DFT results

[r²SCAN] Zr4Al11Si (space group Pmmm): volume of the conventional unit cell (16 atoms) = 272.3 Å³
[rVV10] 1T-PtS2 (space group P-3m1): unit cell volume = 57.30 Å³, number of atoms in the cell = 3